Simulation summary

formula & space group & theory & remark & result \\
\hline
ZnBeTe$_{2}$ & P4/nmm, tetragonal & r2SCAN+rVV10 & - & total spin moment 0.00 μB/formula unit \\
(N$_{2}$)(S$_{8}$)$_{2}$(NS$_{4}$Cl)(AsCl$_{3}$) & P1, triclinic & r2SCAN+D4 & - & net magnetic moment 0.00 μB per formula unit \\
CuCoSe$_{2}$ & P$\bar{4}$m2, tetragonal & rVV10 & not the ground state & magnetic moment per formula unit 2.05 μB \\
KTlTe & Pnma, orthorhombic & r2SCAN+rVV10 & - & magnetic moment per formula unit 0.00 μB \\
Pd$_{7}$In$_{3}$ & C2/m, monoclinic & DFT-r2SCAN & - & net magnetic moment 0.00 μB per formula unit \\
K$_{2}$Mg$_{3}$F$_{8}$ & C2/m, monoclinic & DFT-r2SCAN & - & net moment per formula unit 0.00 μB \\
Zr$_{2}$PdSb$_{3}$ & P$\bar{4}$m2, tetragonal & r2SCAN+rVV10 & - & total spin moment 0.00 μB per formula unit \\
CaGe$_{2}$ & P$\bar{3}$m1, trigonal & DFT-r2SCAN & - & total magnetic moment 0.00 μB/formula unit \\
PtRhCu$_{2}$ & Fm$\bar{3}$m, cubic & PBEsol+SOC & - & total magnetic moment 0.43 μB per formula unit \\
Co$_{3}$Zn$_{2}$ & P4$_{1}$2$_{1}$2, tetragonal & DFT-r2SCAN & - & magnetic moment 5.01 μB/formula unit \\
VCl$_{3}$ & R$\bar{3}$, rhombohedral & rev-vdW-DF2 & - & total magnetic moment per formula unit 2.0 μB \\
NaBO2 & Pna21 & DFT-r2SCAN & - & magnetic moment 0.00 μB per formula unit \\
Zr$_{5}$In$_{12}$Sn$_{3}$ & I4/m, tetragonal & DFT (LDA) & - & net magnetic moment 0.00 μB/formula unit \\
L12 Pd$_{3}$Fe & - & DFT-PBE & - & total spin moment per formula unit 4.28 μB \\
yaroshevskite (Cu$_{9}$V$_{4}$O$_{18}$Cl$_{2}$) & - & r2SCAN+U & - & magnetic moment 3.00 μB/formula unit \\
EuRh$_{6}$Pb$_{6}$ & Cmcm, orthorhombic & PBE+U & another spin order may be lower & net magnetic moment 7.06 μB per formula unit \\